First-principles data

| Crystal | Space group | Functional | Remark | Result |
|---|---|---|---|---|
| rhombohedral lithium barium telluride Li4BaTe3 | R-3m | GGA-PBE | - | total magnetic moment per formula unit 0.00 μB |
| orthorhombic CsCrICl2 | Cmcm | r2SCAN+rVV10 | - | magnetic moment 0.00 μB/formula unit |
| orthorhombic zinc manganese aluminum sulfide ZnMnAlS4 | Imma | r2SCAN meta-GGA | - | magnetic moment 4.00 μB per formula unit |
| scheelite hafnium germanate | - | HSE06 hybrid DFT | - | net magnetic moment 0.00 μB per formula unit |
| orthorhombic potassium trithiostannate | Pnma | r2SCAN+rVV10 | - | magnetic moment per formula unit 0.00 μB |
| hexagonal CoPd intermetallic | P-6m2 | GGA-PBE | - | total magnetic moment 2.26 μB per formula unit |
| cubic Li3TeF | Pm-3m | r2SCAN+rVV10 | - | net magnetic moment 0.00 μB per formula unit |
| trigonal potassium gold antimonide K2Au3Sb2 | P3m1 | r2SCAN+rVV10 | - | total spin moment 0.00 μB/formula unit |
| triclinic zinc gallium titanium nitride Zn10GaTi12N24 | P1 | r2SCAN meta-GGA | the magnetic order is undecided | net magnetic moment 1.00 μB per formula unit |
| tetragonal calcium ruthenium oxide CaRu2O5 | P42/mnm | HSE06 hybrid DFT | - | total spin moment 0.00 μB per formula unit |
| tetragonal neodymium iridium germanide NdIrGe3 | I4mm | GGA-PBEsol | other calculations of this phase find no net moment | total magnetic moment 3.32 μB per formula unit |
| NbIn31P32 | P-43m | r2SCAN meta-GGA | the magnetic order is undecided | magnetic moment 2.00 μB per formula unit |
| tetragonal perovskite barium titanate | - | HSE06 hybrid DFT | - | total spin moment per formula unit 0.00 μB |
| orthorhombic La4GeTe4 | Cmce | r2SCAN+D4 | - | magnetic moment 0.00 μB per formula unit |
| tetragonal NaCa5Cr4Si5O20(AsO4) | I-4c2 | r2SCAN+U | - | magnetic moment 0.00 μB per formula unit |
| hexagonal cesium nickel iodide CsNiI3 | P63/mmc | GGA-PBEsol | - | total magnetic moment 0.00 μB/formula unit |
| monoclinic potassium dysprosium copper sulfide K2Dy4Cu4S9 | C2/m | r2SCAN meta-GGA | 4f moments left out | total spin moment 0.00 μB per formula unit |
| tetragonal magnesium zinc tin arsenide MgZnSn2As4 | I-4 | r2SCAN+rVV10 | - | total magnetic moment per formula unit 0.00 μB |
| MgIrF6 | R-3 | r2SCAN+D3(BJ) | - | net magnetic moment 1.00 μB/formula unit |
| triclinic scandium chromium iridium oxide Sc17CrIr6O36 | P1 | r2SCAN meta-GGA | the magnetic order is undecided | magnetic moment 3.0 μB per formula unit |
| AuCu3-type NpGa3 | - | GGA-PBEsol | - | total spin moment 0.00 μB/formula unit |
| tetragonal Be3BO4 | P-42m | HSE06 hybrid DFT | - | net moment 0.00 μB/formula unit |
| Tl2VCl6 | I4/mmm | r2SCAN+U+rVV10 | - | magnetic moment 1.00 μB/formula unit |
| monoclinic barium tin oxide Ba6Sn2O | P21/c | r2SCAN+rVV10 | - | magnetic moment 0.00 μB per formula unit |
| orthorhombic Y2SeS2 | Immm | r2SCAN+rVV10 | - | net magnetic moment 0.00 μB per formula unit |
| orthorhombic LiFeGeO4 | Imma | HSE06 hybrid DFT | - | net magnetic moment 5.00 μB/formula unit |
| Ca4SeS3 | P2/c | r2SCAN+rVV10 | - | total spin moment per formula unit 0.00 μB |
| hexagonal Y2O2S | P-3m1 | r2SCAN+rVV10 | - | total magnetic moment 0.00 μB per formula unit |
| monoclinic NbRh4Ga3 intermetallic | C2/m | r2SCAN meta-GGA | - | magnetic moment per formula unit 0.00 μB |
| monoclinic Cd3O2S | Cc | r2SCAN meta-GGA | - | total spin moment 0.00 μB/formula unit |
| FeNi14Ru | Amm2 | r2SCAN meta-GGA | - | total magnetic moment 14.44 μB/formula unit |
| triclinic vanadium fluorophosphate | P-1 | r2SCAN+U | - | total spin moment 1.00 μB per formula unit |